- CsK₂ZnH₅ (I4/mcm, tetragonal): r2SCAN meta-GGA distance to the next valence band 0.92 eV
- SnAs₂Se₄ (R3̄m, rhombohedral): r²SCAN+rVV10 distance to the next valence band 0.33 eV
- LiTl₂SrBr₅ (Cmc2₁, orthorhombic): r²SCAN+rVV10 distance to the next valence band 0.20 eV
- β-cuprous tetrachloroaluminate: r²SCAN+rVV10 distance to the next valence band 0.00 eV
- Ba₅O₄(OH)₂ (P3̄m1, trigonal): r²SCAN+rVV10 distance to the next valence band 0.15 eV
- AgPtO2 (P2/m): r2SCAN meta-GGA distance to the next valence band 0.20 eV
- CsLa₂AgSe₄ (Cmcm, orthorhombic): r²SCAN+rVV10 distance to the next valence band 0.00 eV
- Ba₂ZrTiO₆ (Fm3̄m, cubic): r2SCAN meta-GGA distance to the next valence band 0.00 eV
- RbBeI₃ (C2/m, monoclinic): r²SCAN+rVV10 distance to the next valence band 0.07 eV
- BAsO₃ (P1̄, triclinic): r²SCAN+rVV10 distance to the next valence band 0.40 eV
- C₁₂H₁₈MoN₄O₄ (Cc, monoclinic): r²SCAN+rVV10 distance to the next valence band 0.00 eV
- Sr₂TeI₂ (P3̄m1, trigonal): r²SCAN+rVV10 distance to the next valence band 0.00 eV
- CsHF₃ (P2₁/c, monoclinic): r2SCAN meta-GGA distance to the next valence band 0.00 eV
- AgInP2O7 (P21/c): r2SCAN meta-GGA distance to the next valence band 0.00 eV
- RbCaCuCl₄ (P2₁/m, monoclinic): r²SCAN+rVV10 distance to the next valence band 0.04 eV
- K₅LiO₂S (P4/mmm, tetragonal): r²SCAN+rVV10 distance to the next valence band 0.00 eV
- HfTiRh₂Sb₂ (Pm, monoclinic): r2SCAN meta-GGA distance to the next valence band 0.00 eV
- NaBiGe₂Cl₈ (P1̄, triclinic): r²SCAN+rVV10 distance to the next valence band 0.28 eV
- SrCu2GeSe4 (Pmn21): r²SCAN+rVV10 distance to the next valence band 0.17 eV
- Fr₂NaAsBr₆ (Fm3̄m, cubic): r²SCAN+rVV10 distance to the next valence band 0.20 eV
- MoTeO6 (R-3): r2SCAN meta-GGA distance to the next valence band 0.00 eV
- Rb3BaBi(P2O7)2 (P21): r2SCAN meta-GGA distance to the next valence band 0.00 eV
- K2CeO3 (C2/m): r2SCAN meta-GGA distance to the next valence band 0.00 eV
- Zn2InGaO5 (Cm): r2SCAN meta-GGA distance to the next valence band 0.08 eV